crystal  symmetry  case  theory  remark  result  experiment
Ca3Ag8Al  R3m  -  DFT-r2SCAN  -  energy above hull 77 meV/atom; cohesive energy 2.91 eV/atom; states at Fermi level 0.40 per eV per atom; unenhanced Sommerfeld coefficient 11.3 mJ/(mol K²); density 6.68 g/cm³  -
Y2Cu3Ag  P4mm  -  DFT-r2SCAN  -  energy above hull 98 meV/atom; cohesive energy 3.96 eV/atom; states at Fermi level 0.38 per eV per atom; unenhanced Sommerfeld coefficient 5.34 mJ/(mol K²); density 7.16 g/cm³  -
ZrTa2Nb3  P4/mmm  -  PBEsol+DMFT  -  electronic heat capacity coefficient γ 23.268 mJ/(mol K²)  -
antiperovskite Co3InN  -  -  DFT-r2SCAN  -  isochoric heat capacity (50 K) 19.5 J/(mol K); isochoric heat capacity (100 K) 59.0 J/(mol K); isochoric heat capacity (200 K) 93.5 J/(mol K); isochoric heat capacity (298 K) 107.0 J/(mol K); isochoric heat capacity (600 K) 119.5 J/(mol K); isochoric heat capacity (1000 K) 123.0 J/(mol K)  -
Sc2PtAlS  P4/nmm  -  DFT-r2SCAN  -  energy above hull 93 meV/atom; cohesive energy 5.55 eV/atom; states at Fermi level 0.54 per eV per atom; unenhanced Sommerfeld coefficient 6.30 mJ/(mol K²); density 6.36 g/cm³; formation energy with spin-orbit coupling -1.493 eV/atom  -
YZr2Sn  Cmcm  -  r2SCAN, harmonic, at constant volume  -  harmonic heat capacity at 298 K by r2SCAN 96.0 J/(mol K)  -
Sc3Rh5Si2  P4/mbm  -  DFT-r2SCAN  -  energy above hull 3 meV/atom; cohesive energy 5.93 eV/atom; states at Fermi level 0.26 per eV per atom; unenhanced Sommerfeld coefficient 6.0 mJ/(mol K²); density 7.52 g/cm³  -
Y3Ni3Al8  C2/m  -  DFT-r2SCAN  -  energy above hull 96 meV/atom; cohesive energy 4.48 eV/atom; states at Fermi level 0.40 per eV per atom; unenhanced Sommerfeld coefficient 13.3 mJ/(mol K²); density 4.53 g/cm³  -
D019 Ti3In  P63/mmc  -  PBEsol+DMFT  -  electronic heat capacity coefficient γ 12.004 mJ/(mol K²)  -
Ba2Pd3Bi5  Ibam  -  r2SCAN+rVV10  -  energy above hull 49 meV/atom; cohesive energy 3.67 eV/atom; states at Fermi level 0.42 per eV per atom; unenhanced Sommerfeld coefficient 9.9 mJ/(mol K²); density 9.68 g/cm³; formation energy with spin-orbit coupling -0.597 eV/atom  -
Ni5Ag3  Fmmm  uniaxial [100] strain of -3.6%, laterally clamped  PBEsol+DMFT  -  electronic heat capacity coefficient γ 115.12 mJ/(mol K²)  -
UAsTe  I4/mmm  -  DFT-r2SCAN  -  energy above hull 0.0 meV/atom; cohesive energy 4.55 eV/atom; states at Fermi level 0.67 per eV per atom; unenhanced Sommerfeld coefficient 4.77 mJ/(mol K²); density 9.36 g/cm³; formation energy with spin-orbit coupling -1.000 eV/atom  density = 9.836 g/cm³ (UGeTe type, X-ray diffraction)
Ba4PtO6  R-3c  -  DFT-r2SCAN  -  isochoric heat capacity (50 K) 67 J/(mol K); isochoric heat capacity (100 K) 131 J/(mol K); isochoric heat capacity (200 K) 206 J/(mol K); isochoric heat capacity (298 K) 238 J/(mol K); isochoric heat capacity (600 K) 264 J/(mol K); isochoric heat capacity (1000 K) 271 J/(mol K)  -
Y11Pd4Zn9  Cmmm  -  DFT-r2SCAN  -  energy above hull 36 meV/atom; cohesive energy 3.67 eV/atom; states at Fermi level 0.70 per eV per atom; unenhanced Sommerfeld coefficient 39.6 mJ/(mol K²); density 6.29 g/cm³  -
CeMnSi  P4/nmm  -  DFT-r2SCAN  -  energy above hull 0.0 meV/atom; cohesive energy 4.55 eV/atom; states at Fermi level 0.36 per eV per atom; unenhanced Sommerfeld coefficient 2.52 mJ/(mol K²); density 5.88 g/cm³  -
Sc6Ru7Al16  Fm-3m  -  DFT-r2SCAN  -  specific heat at 300 K 0.472 J/(g K); electrons part of heat capacity 12 J/(mol K)  -
ordered InP0.6As0.4  I-4m2  -  DFT-PBEsol  -  lowest optical phonon at the zone centre (negative if imaginary) 43.62 cm⁻¹; mean linear thermal expansion coefficient at 300 K 4.028 10⁻⁶/K; mean Grüneisen parameter at 300 K 0.517; heat capacity at constant pressure at 300 K 46.30 J/(mol K); entropy at 298.15 K 71.56 J/(mol K)  -
Zr4RuSi4  C2/m  -  PBEsol+DMFT  -  electronic heat capacity coefficient γ 9.792 mJ/(mol K²)  -
NbNi  P4/nmm  -  PBEsol+DMFT  -  electronic heat capacity coefficient γ 4.238 mJ/(mol K²)  -
Nd3Os  Pnma  -  DFT-r2SCAN  4f levels left out  energy above hull 0.0 meV/atom; states at Fermi level 0.87 per eV per atom; unenhanced Sommerfeld coefficient 8.20 mJ/(mol K²); density 8.74 g/cm³; formation energy with spin-orbit coupling -0.136 eV/atom  -
CaAgSe2  P4/mmm  -  DFT-r2SCAN  -  energy above hull 95 meV/atom; cohesive energy 3.62 eV/atom; states at Fermi level 0.36 per eV per atom; unenhanced Sommerfeld coefficient 3.36 mJ/(mol K²); density 5.40 g/cm³  -
W2CuP3  C2/m  -  DFT-r2SCAN  -  energy above hull 63 meV/atom; cohesive energy 5.29 eV/atom; states at Fermi level 0.34 per eV per atom; unenhanced Sommerfeld coefficient 4.86 mJ/(mol K²); density 10.07 g/cm³; formation energy with spin-orbit coupling -0.270 eV/atom  -
inverse spinel cobalt gallate (CoGa2O4)  Imma  -  r2SCAN+U  -  vibrational entropy (50 K) 4.2 J/(mol K); vibrational entropy (100 K) 23.1 J/(mol K); vibrational entropy (200 K) 72.8 J/(mol K); vibrational entropy (298 K) 119.7 J/(mol K); vibrational entropy (600 K) 224.0 J/(mol K); vibrational entropy (1000 K) 309.4 J/(mol K)  -
hcp Co  P63/mmc  (0001) surface, 9.9 Å film  PBEsol+DMFT  -  electronic heat capacity coefficient γ 12.04 mJ/(mol K²)  -